Computed values

formula	space group	theory	remark	result
CsTbSe4	No. 125	HSE06	4f levels left out	computed lowest direct bandgap 1.96 eV
Ba4PdO6	No. 167	r2SCAN	-	E above hull 0.0 meV atom⁻¹; crystal binding energy relative to isolated atoms 4.98 eV/atom; mass density 6.51 g cm⁻³
V4MnRu5	P4/mmm	r2SCAN	-	CIELAB lightness L* 83; colour parameter a* -2; b* coordinate in CIELAB colour space -1; C*ab 2
Rb6OTe2	P-3m1	PBEsol	-	effective mass of electrons 0.25 m_e